Simulation summary

- Nb₂MnFe₃ intermetallic (P6₃/mmc, no. 194), (112̄3) surface plane: r²SCAN surface energy 2.69 J m⁻²
- Mg3TeO6 (R-3), Li on Mg's site, in the growth that favours it most: r²SCAN with HSE06 band edges E_f(q = 0, EF = E_VBM) 1.56 eV, E_f(q = -1, EF = E_VBM) 3.29 eV
- BiCu₆O₈Br (Fm3̄m, no. 225): r²SCAN+U max. atomic moment 0.65 μ_B, magnetization 0.00 T, energy gain of the FM state over the most stable alternative spin configuration -35 meV per magnetic atom
- potassium tantalum tungsten oxide KTaWO₆ (Ima2, no. 46): r²SCAN potassium 3p occupation number per atom 6.0, occupied K 3p band center relative to the valence band maximum -11.60 eV, tantalum 5d occupation number per atom 2.3, occupied Ta 5d band center relative to the valence band maximum -3.40 eV, tungsten 5d occupation number per atom 3.0, occupied W 5d band center relative to the valence band maximum -4.08 eV